Calculated properties

Compound & Space group & Method & Result \\
\hline
NbV3C2 & Imma, No. 74 & r²SCAN & nearest neighbours (V–C) 1.99 Å; nearest neighbours (Nb–C) 2.13 Å \\
Ca4Mg3Al & P4/mmm, No. 123 & r²SCAN & nearest neighbours (Ca–Al) 3.26 Å; nearest neighbours (Ca–Mg) 3.42 Å \\
VW3Mo4 & Pmmm, No. 47 & r²SCAN & nearest neighbours (V–Mo) 2.69 Å; nearest neighbours (W–Mo) 2.69 Å \\
PdPt7Bi2Sb2 & I4/mmm, No. 139 & r²SCAN & nearest neighbours (Pt–Sb) 2.60 Å; nearest neighbours (Pt–Bi) 2.79 Å; nearest neighbours (Pd–Pt) 2.81 Å \\